Mg4O8SiTi [F-43m, no. 216]
functional: SCAN+rVV10
volume of the unit cell: 550.4 Å³
number of formula units Z: 4
volume per atom: 9.828 Å³

antiperovskite Co3CuN
functional: DFT-r2SCAN
unit cell volume (5 atoms): 51.55 Å³
volume per atom: 10.31 Å³

Au4CuIn2Sn [Pmm2]
functional: DFT-PBEsol
volume of the unit cell: 154.4 Å³
number of formula units Z: 1
volume per atom: 19.30 Å³

AlCr4S8Si [Pmc21, no. 26]
functional: r2SCAN+U
cell volume V (Z = 2): 536.8 Å³

La2RhAuC [P4/mmm]
functional: vdW-DF2
volume of the conventional unit cell: 120.5 Å³
number of atoms in the cell: 5

Au2CuSn3 [C2/m]
functional: MACE-MPA-0 (machine-learned potential)
cell volume V (Z = 4): 536.6 Å³

Ta2WNb3 intermetallic [Amm2, no. 38]
functional: DFT-PBEsol
cell volume V: 206.4 Å³
number of atoms in the cell: 12

titanium vanadium carbide (TiVC2) [Imma, no. 74]
functional: DFT-PBEsol
cell volume: 298.6 Å³
number of formula units Z: 8
volume per atom: 9.332 Å³